First-principles data

| formula | space group | case | method | result |
|---|---|---|---|---|
| Pb4GeTe5 | R-3m | (11-20) surface, 8.9 Å film | HSE06 | computed smallest direct gap 1.323 eV |
| cubic IrV6Ge | Pm-3 | - | r2SCAN | plasma frequency 2.97 eV; Fermi velocity v_F (rms) 2.10 ×10⁵ m/s; product of electrical resistivity ρ and carrier mean free path λ 13.1 ×10⁻¹⁶ Ω m² |
| trigonal Cd2HgCs3F9 | P-3m1 | - | r2SCAN | VB1–VB2 splitting 0.00 eV |
| monoclinic WTa2TiTl2O11 | C2/c | (10-1) slab | r2SCAN | surface energy σ 0.51 J m-2 |